Calculations on TaVC2 (P-6m2) with r2SCAN+SOC yield a unit cell volume (4 atoms) of 47.58 Å³ and a volume per atom of 11.90 Å³.
Calculations on chalcopyrite AlGaN2 with PBE yield a unit-cell volume of 179.4 Å³ and a number of formula units Z of 4.